First-principles data

Formula & Space group & Theory & mh* (∥ layers) [m0] & Density-of-states mass md* for holes [m0] & NV (300 K) [cm⁻³] & Splitting between the top valence band and the next same-spin band [eV] & Absolute energy difference between the majority- and minority-spin VBMs [eV] \\
\hline
monoclinic NpTiCl6 & #12 & r2SCAN+U+rVV10 & 3.1 & 4.5 & 2.4e+20 & 0.04 & 2.29 \\
monoclinic CrHBr4 & #15 & r2SCAN+U+rVV10 & 3.2 & 4.6 & 2.5e+20 & 0.00 & 0.20 \\